| Crystal | Space group | System | Theory | Result |
|---|---|---|---|---|
| Pd-In-Ga compound Pd$_{12}$In$_3$Ga | P4/mmm, no. 123 | - | r2SCAN | ΔE$_{hull}$ 39 meV atom⁻¹; cohesion energy 4.17 eV atom⁻¹; N(E$_F$) 0.73 per eV per atom; Sommerfeld parameter γ from the bare DOS at E$_F$ 27.5 mJ/(mol K²); ρ$_{calc}$ 11.21 g/cc |
| Zr4AsSe5 | C2/m | - | r2SCAN | ΔE$_{hull}$ 33 meV atom⁻¹; cohesion energy 5.33 eV atom⁻¹; N(E$_F$) 0.41 per eV per atom; Sommerfeld parameter γ from the bare DOS at E$_F$ 9.8 mJ/(mol K²); ρ$_{calc}$ 5.82 g/cc |
| gold gallium selenide (AuGaSe$_2$) | P4$_2$/m, no. 84 | - | r2SCAN | third-law entropy at 298.15 K 167.80 J/(mol K) |
| Mg-Ti compound Mg$_7$Ti | Fm$\bar{3}$m, no. 225 | - | r2SCAN | ΔE$_{hull}$ 76 meV atom⁻¹; cohesion energy 2.01 eV atom⁻¹; N(E$_F$) 0.50 per eV per atom; Sommerfeld parameter γ from the bare DOS at E$_F$ 9.36 mJ/(mol K²); ρ$_{calc}$ 2.08 g/cc |
| zirconium palladium arsenide (ZrPd$_5$As) | P4/mmm, no. 123 | - | PBEsol+DMFT | electronic specific heat coefficient 7.574 mJ/(mol K²) |
| yttrium titanium nitride (YTi$_2$N$_3$) | I4/mmm, no. 139 | in the unit cell of YZr$_2$N$_3$ | PBEsol+DMFT | electronic specific heat coefficient 7.938 mJ/(mol K²) |
| Ba3Se2S | P-3m1 | - | r²SCAN+rVV10 | entropy of lattice vibrations at 50 K 40.2 J/(mol K); entropy of lattice vibrations at 100 K 108.6 J/(mol K); entropy of lattice vibrations at 200 K 201.0 J/(mol K); entropy of lattice vibrations at 298 K 258.0 J/(mol K); entropy of lattice vibrations at 600 K 361.2 J/(mol K); entropy of lattice vibrations at 1000 K 437.4 J/(mol K) |
| FeO$_6$SbV | P4$_2$nm, no. 102 | - | a learned potential, harmonic, at constant volume, without any electrons' part, on a structure that the potential relaxed and DFT didn't | harmonic phonon heat capacity at 298 K calculated with a machine-learned potential 162.0 J/(mol K) |
| La-Ir-Ga compound LaIrGa | P$\bar{6}$2m, no. 189 | - | r2SCAN | ΔE$_{hull}$ 31 meV atom⁻¹; cohesion energy 5.45 eV atom⁻¹; N(E$_F$) 0.87 per eV per atom; Sommerfeld parameter γ from the bare DOS at E$_F$ 6.18 mJ/(mol K²); ρ$_{calc}$ 10.62 g/cc; formation energy per atom including spin-orbit coupling -0.803 eV atom⁻¹ |
| iron chromium vanadium oxide (FeCrV$_4$O$_{12}$) | C2, no. 5 | - | r²SCAN+U | entropy of lattice vibrations at 50 K 18 J/(mol K); entropy of lattice vibrations at 100 K 72 J/(mol K); entropy of lattice vibrations at 200 K 203 J/(mol K); entropy of lattice vibrations at 298 K 319 J/(mol K); entropy of lattice vibrations at 600 K 578 J/(mol K); entropy of lattice vibrations at 1000 K 794 J/(mol K) |
| Au-Pd-Sn compound AuPd$_2$Sn | P3m1, no. 156 | in the unit cell of AuAg$_2$Sn | PBEsol+DMFT | electronic specific heat coefficient 4.476 mJ/(mol K²) |
| potassium beryllium titanium sulfide (KBeTiS$_3$) | Cmcm, no. 63 | - | r2SCAN | ΔE$_{hull}$ 32 meV atom⁻¹; cohesion energy 4.49 eV atom⁻¹; N(E$_F$) 0.10 per eV per atom; Sommerfeld parameter γ from the bare DOS at E$_F$ 1.44 mJ/(mol K²); ρ$_{calc}$ 2.63 g/cc |
| lanthanum copper tin selenide La3CuSnSe7 | P6_3, No. 173 | - | r²SCAN+rVV10 | entropy of lattice vibrations at 50 K 70 J/(mol K); entropy of lattice vibrations at 100 K 191 J/(mol K); entropy of lattice vibrations at 200 K 366 J/(mol K); entropy of lattice vibrations at 298 K 479 J/(mol K); entropy of lattice vibrations at 600 K 684 J/(mol K); entropy of lattice vibrations at 1000 K 836 J/(mol K) |
| Ti-Au-Zn compound TiAu$_4$Zn$_3$ | P4/mmm, no. 123 | - | PBEsol+DMFT | electronic specific heat coefficient 11.288 mJ/(mol K²) |
| Ti-Nb-Bi compound Ti$_2$NbBi | P4/mmm, no. 123 | - | r2SCAN | ΔE$_{hull}$ 55 meV atom⁻¹; cohesion energy 4.65 eV atom⁻¹; N(E$_F$) 0.70 per eV per atom; Sommerfeld parameter γ from the bare DOS at E$_F$ 6.60 mJ/(mol K²); ρ$_{calc}$ 8.86 g/cc; formation energy per atom including spin-orbit coupling -0.098 eV atom⁻¹ |
| corundum-type Mg4Ta2O9 | P-3c1 | - | r²SCAN, quasi-harmonic to first order, at constant pressure, with the electrons' part, if any | heat capacity at constant pressure at 300 K (r2SCAN) 280 J/(mol K) |
| Ni-Sn-Bi compound NiSn$_6$Bi | C2/m, no. 12 | - | r2SCAN | ΔE$_{hull}$ 142 meV atom⁻¹; cohesion energy 3.22 eV atom⁻¹; N(E$_F$) 0.42 per eV per atom; Sommerfeld parameter γ from the bare DOS at E$_F$ 7.92 mJ/(mol K²); ρ$_{calc}$ 7.03 g/cc; formation energy per atom including spin-orbit coupling 0.099 eV atom⁻¹ |
| C28H26FeN4O18 | P-1 | - | r²SCAN+rVV10 | ΔE$_{hull}$ 178 meV atom⁻¹; cohesion energy 5.12 eV atom⁻¹; N(E$_F$) 0.11 per eV per atom; Sommerfeld parameter γ from the bare DOS at E$_F$ 20.8 mJ/(mol K²); ρ$_{calc}$ 1.86 g/cc |
| amorphous Sb26Se74 | - | - | r²SCAN+rVV10 | S$_{vib}$(300 K) 5.41 k_B per atom; phonon zero-point energy 22.3 meV atom⁻¹ |
| wurtz-stannite Cu$_2$MgS$_4$Si | - | - | r²SCAN, harmonic, at constant volume | harmonic heat capacity C$_V$ at 298 K (r2SCAN) 173.6 J/(mol K) |
| Ag$_2$CuO$_4$Sb | P2$_1$/c, no. 14 | - | PET-MAD, harmonic, on a structure that the potential relaxed and DFT didn't | ω$_{upper}$/ω$_{lower}$ of the lowest phonon gap (MLIP, 1 if none) 1.28; zero-point vibrational energy (ZPVE) from a machine-learning interatomic potential 53.3 meV atom⁻¹; vibrational entropy at 298 K by a learned potential 212.0 J/(mol K) |
| PScTeZr | R3m, no. 160 | - | r2SCAN | ΔE$_{hull}$ 68 meV atom⁻¹; cohesion energy 5.27 eV atom⁻¹; N(E$_F$) 0.18 per eV per atom; Sommerfeld parameter γ from the bare DOS at E$_F$ 1.68 mJ/(mol K²); ρ$_{calc}$ 5.64 g/cc; formation energy per atom including spin-orbit coupling -1.423 eV atom⁻¹ |
| scandium zirconium nitride (Sc$_4$ZrN$_4$) | I4/m, no. 87 | - | r2SCAN | entropy of lattice vibrations at 50 K 3.6 J/(mol K); entropy of lattice vibrations at 100 K 24.3 J/(mol K); entropy of lattice vibrations at 200 K 90.0 J/(mol K); entropy of lattice vibrations at 298 K 153.0 J/(mol K); entropy of lattice vibrations at 600 K 290.7 J/(mol K); entropy of lattice vibrations at 1000 K 400.5 J/(mol K) |
| La2Ni2FeRuAl4 | P-4m2 | - | PBEsol+DMFT | electronic specific heat coefficient 44.01 mJ/(mol K²) |